With r²SCAN, we obtain for BaPd(IO3)4 in P1 a polar well depth upper bound of 30.7 meV/atom and a non-polar reference's energy above the crystal of 30.7 meV/atom.